formula	symmetry	functional	result	lab value
trigonal ScMg2	No. 164	r²SCAN	density 2.18 g/cm³; energy above the convex hull of competing phases 38 meV per atom; crystal binding energy relative to isolated atoms 2.48 eV atom⁻¹; DOS at E_F 0.69 per eV per atom	-
orthorhombic neodymium orthoferrite	No. 62	HSE	density 6.95 g/cm³	density 6.96 g/cm³ (single crystal, X-ray density, X-ray diffraction)
KTeF5	Pbcm	r²SCAN	density 3.58 g/cm³; energy above the convex hull of competing phases -42 meV per atom; crystal binding energy relative to isolated atoms 3.65 eV atom⁻¹	density 3.54 g/cm³ (single crystal, X-ray density, single-crystal X-ray diffraction)
trigonal NiSi3As	No. 164	r²SCAN	density 4.03 g/cm³; energy above the convex hull of competing phases 54 meV per atom; crystal binding energy relative to isolated atoms 4.51 eV atom⁻¹; DOS at E_F 0.20 per eV per atom	-
HfNb4Be2P	I4/mcm	r²SCAN	density 8.19 g/cm³; energy above the convex hull of competing phases 82 meV per atom; crystal binding energy relative to isolated atoms 5.82 eV atom⁻¹; DOS at E_F 0.65 per eV per atom	-
monoclinic LiLuSi2N4	No. 7	r²SCAN	density 5.51 g/cm³; energy above the convex hull of competing phases 55 meV per atom; crystal binding energy relative to isolated atoms 5.75 eV atom⁻¹	-
tetragonal KCuMgSe2	No. 119	r²SCAN	density 3.99 g/cm³; crystal binding energy relative to isolated atoms 3.41 eV atom⁻¹	-
NaAsTeO6	P312	r2SCAN+rVV10	density 4.89 g/cm³; crystal binding energy relative to isolated atoms 4.08 eV atom⁻¹	-
tetragonal ordered In0.5Ga0.5N	No. 115	GGA-PBEsol	density 6.627 g/cm³; ⟨d_NN⟩ 2.014 Å; a 3.337 Å; lattice constant c 4.784 Å; N-site bond length averaged over the 4 nearest neighbours 2.056 Å	-
hexagonal VRe3Ni2	No. 189	r²SCAN	density 15.30 g/cm³; energy above the convex hull of competing phases 201 meV per atom; crystal binding energy relative to isolated atoms 6.11 eV atom⁻¹; DOS at E_F 0.66 per eV per atom	-
rhombohedral LuHCl2	No. 160	r2SCAN+rVV10	density 5.58 g/cm³; energy above the convex hull of competing phases -51 meV per atom; crystal binding energy relative to isolated atoms 4.42 eV atom⁻¹	-
L21 Pd2HfAl	-	r²SCAN	density 10.67 g/cm³; energy above the convex hull of competing phases -2 meV per atom; crystal binding energy relative to isolated atoms 5.37 eV atom⁻¹; DOS at E_F 0.55 per eV per atom	-